Calculated properties

Formula, Space group, Method, Result
La₂Te₂S, R-3m, rVV10, "volume of the conventional unit cell (hexagonal axes, 15 atoms) 536.6 Å³; volume per atom 35.77 Å³"
Mg₂CdPd₃Zn₂, Immm, PET-MAD-S 1.6 (machine-learned potential), volume of the conventional unit cell 251.2 Å³; number of atoms in the cell 16; volume per atom 15.70 Å³
brucite MDH, -, vdW-DF3-opt2, volume of the conventional unit cell 40.15 Å³; number of atoms in the cell 5; volume per atom 8.030 Å³
Pb₄Ga, I4/mmm, PET-MAD-S 1.6 (machine-learned potential), volume of the conventional unit cell 290.1 Å³; number of atoms in the cell 10